{"formula": "quadruple perovskite Cu₃Mn₄O₁₂Th", "xc": "r2SCAN+U", "abs(m_spin) on Cu (SOC) [μB]": 0.66, "abs(m_spin) on Mn (SOC) [μB]": 3.11, "total m_s (with SOC) [μB per formula unit]": 11.00}
{"formula": "NaS₄TiU", "sg": "#74", "xc": "r²SCAN", "abs(m_spin) on U (SOC) [μB]": 1.90, "abs(m_spin) on Ti (SOC) [μB]": 0.71, "total m_s (with SOC) [μB per formula unit]": 2.90}
{"formula": "AuFeNi₆", "sg": "#123", "xc": "r²SCAN", "abs(m_spin) on Fe (SOC) [μB]": 3.13, "abs(m_spin) on Ni (SOC) [μB]": 0.76, "total m_s (with SOC) [μB per formula unit]": 7.20}
{"formula": "KCuPuBr5", "sg": "C2/c", "xc": "r2SCAN+U", "abs(m_spin) on Pu (SOC) [μB]": 4.68, "total m_s (with SOC) [μB per formula unit]": 4.86}